Q: What does GGA-PBEsol give for PrMn2Ge2 (I4/mmm) (remark: doubtful)?
A: The average distance d_avg from Ge to the 5 nearest atoms is 2.453 Å.